According to r2SCAN+D4, Al4GaN5 (Immm) has a conventional cell volume of 167.9 Å³, a number of atoms in the cell of 20 and a volume per atom of 8.394 Å³.
According to PET-MAD-S 1.6 (machine-learned potential), LiF2H (R-3m) has a conventional cell volume (hexagonal axes) of 99.97 Å³, a number of atoms in the cell of 12 and a volume per atom of 8.331 Å³.
At the r2SCAN+U level, BeTi11O20 (P-1) shows a conventional cell volume of 706.6 Å³ and a number of formula units Z of 2.
At the SCAN+rVV10 level, HfSiC2 (R3m) shows a conventional cell volume (hexagonal axes, Z = 3) of 155.1 Å³ and a volume per atom of 12.93 Å³.
At the r²SCAN level, double perovskite Sr2CrOsO6 (R-3) shows a conventional cell volume (hexagonal axes, Z = 3) of 355.8 Å³.
According to PET-MAD-S 1.6 (machine-learned potential), RaBaSe2 (R-3m) has a conventional cell volume (hexagonal axes, Z = 3) of 458.9 Å³.
At the r²SCAN level, Ce2Pt7Si4 (Pnma) shows a conventional cell volume (52 atoms) of 898.0 Å³.
At the PBEsol level, berthierite (FeSb2S4) (Pnma) shows a conventional cell volume (28 atoms) of 529.0 Å³.